Computed values

HfN (P6_3mc, No. 186)
functional: DFT (PBEsol)
conventional cell volume (4 atoms): 58.14 Å³

Li2ZrS3 (C2/m, No. 12)
functional: r2SCAN meta-GGA
conventional cell volume (24 atoms): 435.1 Å³

C24H22Cl2CoN6O2 (P-1, No. 2)
functional: r²SCAN+rVV10
volume of the unit cell (57 atoms): 575.1 Å³

TiCl4 (P2/c)
functional: DFT-LDA
unit cell volume: 225.8 Å³
number of atoms in the cell: 10

hexagonal GeO2
functional: SevenNet-l3i5+D3(BJ) (machine-learned potential)
unit cell volume: 123.9 Å³
number of formula units Z: 3

MoCu3Te4 (P-43m, No. 215)
functional: PET-OMat-S (machine-learned potential)
cell volume V (Z = 1): 207.2 Å³
volume per atom: 25.89 Å³

HfRhPdSn (F-43m, No. 216)
functional: DFT (PBEsol)
volume of the unit cell (Z = 4): 271.3 Å³

Sr2Pd9Sn4 (P-3m1, No. 164)
functional: r2SCAN meta-GGA
conventional cell volume: 306.3 Å³
number of atoms in the cell: 15

LaCl3 (Pnma, No. 62)
functional: r2SCAN meta-GGA
volume of the conventional unit cell (Z = 4): 417.4 Å³

Fe3GaSi2 (P4/mmm, No. 123)
functional: HISS
unit cell volume: 61.40 Å³
number of atoms in the cell: 6

PbSrHf2O6 (P-6m2, No. 187)
functional: SevenNet-l3i5 (machine-learned potential)
conventional cell volume (Z = 1): 158.5 Å³
volume per atom: 15.85 Å³

FeMoPAs (P3m1)
functional: DFT (PBEsol)
volume of the unit cell (Z = 1): 54.69 Å³

Hf6Ta2Si2GeC (C2, No. 5)
functional: HISS
unit cell volume (24 atoms): 407.9 Å³
volume per atom: 17.00 Å³

Zn2WMo2O8 (Cmc2_1, No. 36)
functional: HSE06 hybrid DFT
cell volume: 572.5 Å³
number of formula units Z: 4

ordered Zn0.5Mg0.5 (P4/mmm, No. 123)
functional: WC
cell volume V (2 atoms): 34.16 Å³

TaMnCoAl (F-43m, No. 216)
functional: RPBE
cell volume (Z = 4): 213.5 Å³